Computed values

crystal; symmetry; system; theory; remark; S (600 K, doping 1e+18 cm⁻³) [μV K⁻¹]; S (600 K, doping 1e+19 cm⁻³) [μV K⁻¹]; S (600 K, doping 1e+20 cm⁻³) [μV K⁻¹]; S (600 K, doping 1e+21 cm⁻³) [μV K⁻¹]
Pb7SnTe8; Fm-3m; free holes; r2SCAN with spin–orbit coupling; The undoped crystal's own electrons and holes change the coefficient by 10 μV/K or more up to 10¹⁹ per cm³ at 300 K, up to 10¹⁹ at 600 K and up to 10²⁰ at 900 K, and the second set's often at heavier doping and lower temperature too. Those values, of which some even have their sign reversed, hang on the overlap, and on giving electrons and holes the same relaxation time. r2SCAN can close a real gap. HSE06 gives these bands no gap; -34; 85; 209; 76